DFT-r2SCAN predicts that CaAg₄Zn₂ (space group I4/mmm) has an electric field gradient V_zz at Zn of 0.16 ×10²¹ V/m², an EFG asymmetry parameter η at the Zn site of 0.00, a magnitude of e²qQ/h at the Zn site of 0.484 MHz and a Zn NQR frequency ν_NQR (highest line) of 0.145 MHz.

DFT-r2SCAN gives YScO₂Se (space group P2₁/m) an Y 4d PDOS per atom integrated over occupied states of 1.4, an occupied Y 4d band centre relative to the VBM of -3.50 eV, a Sc 3d PDOS per atom integrated over occupied states of 1.3, an occupied Sc 3d band centre relative to the VBM of -3.57 eV, an O 2p PDOS per atom integrated over occupied states of 4.9 and an occupied O 2p band centre relative to the VBM of -3.61 eV.